[PET-OMAD-S (machine-learned potential)] AlZnAgSc [F-43m, No. 216] (remark: without LO-TO splitting): highest zone-center phonon frequency = 243 cm⁻¹
[r²SCAN] Mg2PdCu [P4/mmm]: reflectance (450 nm) = 68 %, reflectance (550 nm) = 64 %, reflectance (633 nm) = 79 %, reflectance (650 nm) = 81 %
[LDA] Pd16B3 [C2/c, No. 15]: shear modulus = 50 GPa, Young's modulus = 139 GPa
[r²SCAN] Al3AgAs2Se2 [P-4m2, No. 115]: distance to the next valence band = 0.00 eV
[MN15-L] CdPbSe2 [Pmc21, No. 26]: theoretical band gap = 1.13 eV
[HSE06] SnCuHf [P63mc, No. 186], uniaxially strained by -2% along [1-100]: theoretical band gap = 0.00 eV
[r2SCAN+rVV10] C12H11ClN2O8 [C2/c]: theoretical band gap = 3.47 eV
[r2SCAN + SOC] LaAgSe2 [P-421m]: valence spin splitting = 0.00 meV, valence spin splitting coefficient α = 0.08 eV Å, conduction spin splitting = 0.00 meV
[HSE06 + SOC] antifluorite Na2S [Fm-3m], electrons: Seebeck coefficient at 300 K (doping 1e+18 per cm³) = -342 μV/K, Seebeck coefficient at 300 K (doping 1e+19 per cm³) = -159 μV/K, Seebeck coefficient at 300 K (doping 1e+20 per cm³) = -44 μV/K
[r2SCAN+rVV10] Tl3InAt4 [I4/mmm]: electron mass (in the ab plane) = 0.25 m_e, electron mass (along c) = 0.26 m_e
[r²SCAN] MgH4C4O6 [C2/c, No. 15]: electronic permittivity = 2.44, ionic permittivity = 1.65, refractive index = 1.56, birefringence = 0.119, reflectance below the gap = 0.048, electronic polarisability = 11.0 Å³ per formula unit
[r2SCAN+rVV10] ScAs3S6 [R-3]: theoretical band gap = 1.81 eV